Calculated properties

Task: estimate the r2SCAN+rVV10 result for C4H3N3O4 (P2_1/c).
Answer: theoretical smallest valence-to-conduction band separation at the same k-point 3.02 eV

Task: estimate the r2SCAN+U result for LiFeSiO4 (R3).
Answer: theoretical smallest valence-to-conduction band separation at the same k-point 3.37 eV

Q: What does DFT (r2SCAN) give for CuBi2CaBa2F14 (C2/c)?
A: The theoretical smallest valence-to-conduction band separation at the same k-point is 1.82 eV and the theoretical energy gap including spin-orbit interaction is 1.81 eV.

Task: estimate the hybrid DFT (HSE06) result for Sc2CS (P6_3/mmc).
Answer: theoretical smallest valence-to-conduction band separation at the same k-point 1.30 eV, theoretical energy gap including spin-orbit interaction 0.37 eV and theoretical smallest same-k valence-to-conduction gap with SOC 1.30 eV